1. epsilon-Fe3Ge, +1.2% [0001] uniaxial strain: PBEsol+DMFT γ 99.76 mJ/(mol K²)
2. Ag3PuCl2F6 in No. 12: r2SCAN+U distance to the convex hull 103 meV/atom, DOS at EF 0.31 per eV per atom, band value of the electronic specific heat coefficient 8.6 mJ/(mol K²), theoretical density 5.44 g/cc
3. MoFe5 in No. 216: DFT-r2SCAN distance to the convex hull 173 meV/atom, E_coh 4.65 eV/atom, DOS at EF 1.08 per eV per atom, band value of the electronic specific heat coefficient 15.24 mJ/(mol K²), theoretical density 8.31 g/cc
4. Mg4P6ON12 in No. 217: DFT-r2SCAN Cv(50 K) 16 J/(mol K), Cv(100 K) 85 J/(mol K), Cv(200 K) 225 J/(mol K), Cv(298 K) 327 J/(mol K), Cv(600 K) 478 J/(mol K), Cv(1000 K) 534 J/(mol K)
5. a-(TiO2)0.743(PbO)0.209(Nb2O5)0.047: r2SCAN+rVV10 (remark: a learned potential made the glass) vibrational entropy at 300 K 2.44 k_B per atom, ZPVE 68.9 meV/atom
6. Cu2CdSnTeSe3 in No. 8: r2SCAN+rVV10 S_vib at 50 K 56.8 J/(mol K), S_vib at 100 K 137.6 J/(mol K), S_vib at 200 K 253.6 J/(mol K), S_vib at 298 K 328.8 J/(mol K), S_vib at 600 K 465.6 J/(mol K), S_vib at 1000 K 566.4 J/(mol K)
7. CdSnBiSb in No. 24: DFT-PBEsol lowest q = 0 optical phonon frequency ν_opt (minus sign if imaginary) 20.98 cm⁻¹, orientation-averaged linear thermal expansion coefficient αL(300 K) 2.339 ppm/°C, Gruneisen gamma at 300 K 0.244, molar heat capacity at constant pressure and 300 K 97.36 J/(mol K), entropy at 298.15 K 194.52 J/(mol K)
8. BaCaMn2O5 in No. 123: r2SCAN+U S_vib at 50 K 9.0 J/(mol K), S_vib at 100 K 39.6 J/(mol K), S_vib at 200 K 117.0 J/(mol K), S_vib at 298 K 183.6 J/(mol K), S_vib at 600 K 323.1 J/(mol K), S_vib at 1000 K 433.8 J/(mol K)
9. HfTi2WN4 in No. 25: PBEsol+DMFT γ 8.360 mJ/(mol K²)
10. LaCo2Ge2 in No. 139: PBEsol+DMFT γ 12.520 mJ/(mol K²)
11. Cr3NiRh6 in No. 11: DFT-r2SCAN distance to the convex hull 37 meV/atom, E_coh 4.88 eV/atom, DOS at EF 0.92 per eV per atom, band value of the electronic specific heat coefficient 21.8 mJ/(mol K²), theoretical density 10.45 g/cc
12. CrMnB3 in No. 63: r2SCAN, harmonic ratio of the frequencies just above and just below the lowest phonon gap in r2SCAN (1 for a gapless spectrum) 1.27, zero-point vibrational energy (ZPVE) from the r2SCAN meta-GGA 86.5 meV/atom, r²SCAN-calculated S_vib at 298 K 67.5 J/(mol K), harmonic ρc_v(298 K) from r2SCAN 3.417 MJ/(m³·K)
13. dihafnium nitride (Hf2N) in No. 136: PBEsol, harmonic top-to-bottom frequency ratio of the lowest-lying gap in the PBEsol phonon spectrum (1 when there is no gap) 2.2, zero-point vibrational energy calculated with PBEsol 49.2 meV/atom, PBEsol vibrational entropy S_vib at 298 K 82.2 J/(mol K)
14. LaNi2Si2 in No. 129: DFT-r2SCAN distance to the convex hull 0.0 meV/atom, E_coh 5.29 eV/atom, DOS at EF 0.64 per eV per atom, band value of the electronic specific heat coefficient 7.50 mJ/(mol K²), theoretical density 6.45 g/cc
15. NbVP in No. 189: DFT-r2SCAN distance to the convex hull 32 meV/atom, E_coh 5.79 eV/atom, DOS at EF 0.38 per eV per atom, band value of the electronic specific heat coefficient 2.70 mJ/(mol K²), theoretical density 6.97 g/cc
16. Sc4NbCo5 in P4/mmm: DFT-r2SCAN distance to the convex hull 17 meV/atom, E_coh 4.89 eV/atom, DOS at EF 0.46 per eV per atom, band value of the electronic specific heat coefficient 10.8 mJ/(mol K²), theoretical density 6.11 g/cc
17. Hf3NiIr2ZnGa2 in Amm2: DFT-r2SCAN distance to the convex hull 31 meV/atom, E_coh 5.80 eV/atom, DOS at EF 0.64 per eV per atom, band value of the electronic specific heat coefficient 13.50 mJ/(mol K²), theoretical density 13.48 g/cc, ΔEf with SOC -0.790 eV/atom
18. MgAu5Ge in No. 123: DFT-r2SCAN distance to the convex hull 101 meV/atom, E_coh 3.38 eV/atom, DOS at EF 0.34 per eV per atom, band value of the electronic specific heat coefficient 5.53 mJ/(mol K²), theoretical density 14.03 g/cc, ΔEf with SOC -0.141 eV/atom
19. Cr2Ir3Cu in P4/mmm: PBEsol+DMFT γ 15.852 mJ/(mol K²)
20. Co6ZnGa5 in No. 65: DFT-r2SCAN distance to the convex hull 4 meV/atom, E_coh 3.83 eV/atom, DOS at EF 0.25 per eV per atom, band value of the electronic specific heat coefficient 7.2 mJ/(mol K²), theoretical density 9.11 g/cc
21. Hf2MoRu5B2 in P4/mbm: DFT-r2SCAN distance to the convex hull 0.0 meV/atom, E_coh 6.85 eV/atom, DOS at EF 0.22 per eV per atom, band value of the electronic specific heat coefficient 5.2 mJ/(mol K²), theoretical density 12.08 g/cc, ΔEf with SOC -0.627 eV/atom
22. niobium diselenide (NbSe2) in No. 186: PBEsol+DMFT γ 7.902 mJ/(mol K²) [expt.: NbSe2 (P63/mmc): Sommerfeld coefficient = 20.49 mJ/(mol K²)]
23. MnRuSe2 in No. 115: r2SCAN+rVV10 S_vib at 50 K 17.2 J/(mol K), S_vib at 100 K 48.4 J/(mol K), S_vib at 200 K 100.4 J/(mol K), S_vib at 298 K 136.4 J/(mol K), S_vib at 600 K 203.6 J/(mol K), S_vib at 1000 K 254.0 J/(mol K)
24. Ge2SiO6 in No. 15: DFT-r2SCAN Cv(50 K) 27.9 J/(mol K), Cv(100 K) 63.9 J/(mol K), Cv(200 K) 114.3 J/(mol K), Cv(298 K) 147.6 J/(mol K), Cv(600 K) 195.3 J/(mol K), Cv(1000 K) 212.4 J/(mol K)